Simulation summary

K2Ti(OH)6 in No. 148; r2SCAN+rVV10; zz component of the H electric-field-gradient tensor in its principal axis system: 4.42 ×10²¹ V/m²; asymmetry parameter of the electric field gradient at H: 0.03; unsigned quadrupole coupling constant (QCC) of H: 0.305 MHz; highest-frequency H NQR line: 0.231 MHz
NH4Sn(HPO4)F in No. 62; r2SCAN+rVV10; zz component of the P electric-field-gradient tensor in its principal axis system: 1.92 ×10²¹ V/m²; asymmetry parameter of the electric field gradient at P: 0.54; zz component of the F electric-field-gradient tensor in its principal axis system: 7.95 ×10²¹ V/m²; asymmetry parameter of the electric field gradient at F: 0.32
BiMg2O4 in No. 12; DFT-r2SCAN; zz component of the Bi electric-field-gradient tensor in its principal axis system: 24.6 ×10²¹ V/m²; asymmetry parameter of the electric field gradient at Bi: 0.62; unsigned quadrupole coupling constant (QCC) of Bi: 251 MHz; highest-frequency Bi NQR line: 40.5 MHz; zz component of the Mg electric-field-gradient tensor in its principal axis system: 1.29 ×10²¹ V/m²; asymmetry parameter of the electric field gradient at Mg: 0.35
Pd3RhTe8 in C2/m; r2SCAN+rVV10; zz component of the Rh electric-field-gradient tensor in its principal axis system: 2.86 ×10²¹ V/m²; asymmetry parameter of the electric field gradient at Rh: 0.36
Zr6O in No. 62; DFT-r2SCAN; zz component of the O electric-field-gradient tensor in its principal axis system: 0.28 ×10²¹ V/m²; asymmetry parameter of the electric field gradient at O: 0.00; unsigned quadrupole coupling constant (QCC) of O: 0.173 MHz; highest-frequency O NQR line: 0.052 MHz
PuS2Br2 in C2/m; r2SCAN+rVV10; zz component of the Br electric-field-gradient tensor in its principal axis system: -9.30 ×10²¹ V/m²; asymmetry parameter of the electric field gradient at Br: 0.85; unsigned quadrupole coupling constant (QCC) of Br: 69.4 MHz; highest-frequency Br NQR line: 38.6 MHz
ScPO4 in P6422; DFT-r2SCAN; zz component of the Sc electric-field-gradient tensor in its principal axis system: 3.25 ×10²¹ V/m²; asymmetry parameter of the electric field gradient at Sc: 0.37; unsigned quadrupole coupling constant (QCC) of Sc: 17.3 MHz; highest-frequency Sc NQR line: 3.65 MHz; zz component of the P electric-field-gradient tensor in its principal axis system: 0.27 ×10²¹ V/m²; asymmetry parameter of the electric field gradient at P: 0.45
TiSiTe3 in No. 148; r2SCAN+rVV10; zz component of the Te electric-field-gradient tensor in its principal axis system: 37.3 ×10²¹ V/m²; asymmetry parameter of the electric field gradient at Te: 0.17